## SnIn3MgP5 (space group C222_1, #20)
r²SCAN+rVV10 results
formation energy from the elements: -0.4 eV per atom

## Mn3KCs2F12 (space group C2/c, #15)
r²SCAN+U results
total magnetic moment per atom: 0.7 μB per atom

## SrLiNaBr4 (space group Cm, #8), at 2 GPa
DFT-HSE06 results
wavenumber of the lowest-lying optical phonon at the Brillouin zone centre (negative if imaginary): 24.15 cm-1

## ZnSi0.125Sn0.875P2 (space group I-42d, #122), random solid solution
DFT-r2SCAN results
average tin–phosphorus nearest-neighbour (NN) separation: 2.52 angstrom
average silicon–phosphorus nearest-neighbour (NN) separation: 2.29 angstrom

## TiPdO4 (space group I4_1md, #109)
DFT-HSE06 results
calculated minimum direct energy gap: 2.18 eV
calculated energy gap including spin-orbit interaction: 2.16 eV

## GaCdLiF6 (space group P-31c, #163)
DFT-r2SCAN results
ΔE_hull: 0.0 meV/atom
cohesive energy: 4.05 eV per atom
theoretical density: 4.75 g/cm³

## AuPtSr2N (space group P4/mmm, #123)
DFT-r2SCAN results
remark: metallic, and in good metals electrons carry most of the heat
electronic thermal conductivity LσT at 300 K (Wiedemann–Franz): 60 W/m-K
bulk-to-shear modulus ratio: 2.08
longitudinal speed of sound: 3.75 km/s
shear-wave speed cs: 2.03 km/s
average sound velocity: 2.27 km/s
θD: 240 K
minimum phonon thermal conductivity: 0.55 W/m-K

## Sc5O7 (space group C2/m, #12)
r²SCAN+rVV10 results
average volume per atom: 11 Å³/atom

## MnNbOF5·4H2O (space group P2_1, #4)
r²SCAN+U+rVV10 results
formation energy from the elements: -1.9 eV per atom

## CuAsTe3 (space group Cmc21)
r²SCAN+rVV10 results
modulus of hydrostatic compression: 51.1 GPa

## SnNi2Ba (space group Pmmn, #59)
DFT-r2SCAN results
modulus of hydrostatic compression: 55.6 GPa

## Ti2NbO6 (space group P-31m)
r²SCAN+U results
shear modulus: 132 GPa
Young's modulus: 334 GPa
ν: 0.27
theoretical density: 4.90 g/cm³
modulus of hydrostatic compression: 240 GPa
elastic anisotropy index Aᵁ: 0.31

## NiBiAc2O6 (space group C2/m, #12)
r²SCAN+U results
μ_Bi: -0.09 μ_B
μ_Ni: 1.59 μ_B

## Al3GaO6 (space group P-1, #2), valence-band holes
r²SCAN + SOC results
Seebeck coefficient α for a doping density of 1e+18/cm³ at 300 K: 673 μV/K
Seebeck coefficient α for a doping density of 1e+19/cm³ at 300 K: 475 μV/K
Seebeck coefficient α for a doping density of 1e+20/cm³ at 300 K: 279 μV/K
Seebeck coefficient α for a doping density of 1e+21/cm³ at 300 K: 108 μV/K

## C12H14Cl2N2Pd (space group P-1, #2)
r²SCAN+rVV10 results
density of states effective mass for electrons: 18 mₑ
effective density of states in the conduction band at 300 K: 1.9e+21 per cm³
CB1–CB2 separation: 0.26 eV
hole density-of-states effective mass: 23 mₑ
Nv at 300 K: 2.7e+21 per cm³
splitting of the top two valence bands: 0.23 eV

## CuCoIrW (space group F-43m, #216)
MACE-MPA-0 (machine-learned potential) results
wavenumber of the lowest-lying optical phonon at the Brillouin zone centre (negative if imaginary): 132.0 cm-1